Simulation summary

Formula  Space group  Functional  Result
211 MAX phase Nb2AlC  -  PET-OMat-S (machine-learned potential)  volume of the unit cell 118.6 Å³; number of formula units Z 2
LaNiCd  Pnma  DFT-PBE  unit-cell volume (24 atoms) 535.0 Å³; volume per atom 22.29 Å³